cubic HgTe (1 0 0) by r²SCAN+rVV10 → surface ionization energy 5.11 eV [experiment: HgTe (F-43m): surface ionisation energy 5.5 eV (photoelectric threshold)]
Ni12AlSi3 (P4/mmm), +1.5% uniaxial strain along [001] by DFT (r2SCAN) → volume 10.6 Å3/atom
MgBrCl (No. 12) by r²SCAN+rVV10 → m_h* along b 0.78 m0, hole effective mass at 18 degrees from the direction perpendicular to the bc plane 1.9 m0, hole effective mass at 18° from the c axis 10 m0
Ti₂C(100) (Fd3̄m) grown on HoS(100) (Fm3̄m) by r²SCAN+rVV10 → interface separation energy 1.57 J/m2, shortest interatomic distance across the interface 2.41 Å, Φ(Ti₂C) − Φ(HoS) 1.52 eV
Ag₂ScInO₄ (No. 164), 300 K by DFT (r2SCAN) → frequency ω at which the normalized cumulative κ_L reaches 50% 80 cm⁻¹, frequency ω at which the normalized cumulative κ_L reaches 90% 208 cm⁻¹
C₄H₆CaN₆O₈P₂ (No. 14) by r²SCAN+rVV10 → EFG V_zz (Ca) -1.99 ×10²¹ V/m², η_Q(Ca) 0.94, magnitude of e²qQ/h at the Ca site 1.96 MHz, frequency of the uppermost Ca NQR line 0.380 MHz, EFG V_zz (P) -5.58 ×10²¹ V/m², η_Q(P) 0.75
Ba4Ag3Ga (Pmm2), (010) surface, ending in Ba2AgGa over Ba2Ag2 by DFT (r2SCAN) → workfunction 2.47 eV
BaPdIn (No. 198) by DFT (PBEsol) → ν (Hill average) 0.417, longitudinal acoustic velocity (polycrystalline average) 2.765 km s⁻¹, transverse elastic wave velocity in the polycrystal 1.041 km s⁻¹, Debye temperature derived from elastic moduli 112.7 K
zircon-type HfSiO₄, P_Si–Ti_Hf by DFT (r2SCAN) → binding energy E_b (isolated defects minus complex) for (P_Si–Ti_Hf)⁺ formed from P_Si⁺ + Ti_Hf⁰ 0.10 eV, binding energy E_b (isolated defects minus complex) for (P_Si–Ti_Hf)⁰ formed from P_Si⁺ + Ti_Hf⁻ 0.52 eV, binding energy E_b (isolated defects minus complex) for (P_Si–Ti_Hf)⁻ formed from P_Si⁺ + Ti_Hf²⁻ 0.99 eV, binding energy E_b (isolated defects minus complex) for (P_Si–Ti_Hf)²⁻ formed from P_Si⁻ + Ti_Hf⁻ 0.15 eV, binding energy E_b (isolated defects minus complex) for (P_Si–Ti_Hf)³⁻ formed from P_Si⁻ + Ti_Hf²⁻ 0.12 eV
TaCo₂Sb₂ (No. 164) by hybrid DFT (HSE06) → electronic density of states near the Fermi level (within about 0.2 eV) 0.473 states/eV per atom, single-crystal elastic constant C11 207.3 GPa, single-crystal elastic constant C12 57.36 GPa, single-crystal elastic constant C13 5.53 GPa, single-crystal elastic constant C33 23.48 GPa, single-crystal elastic constant C44 -6.81 GPa
TlCuAsCl₆ (No. 5) by hybrid DFT (HSE06) → theoretical electronic band gap 1.99 eV
LaAuSi3 (P2/m) by DFT (r2SCAN) → EFG V_zz (La) 1.65 ×10²¹ V/m², η_Q(La) 0.56, magnitude of e²qQ/h at the La site 8.23 MHz, frequency of the uppermost La NQR line 1.71 MHz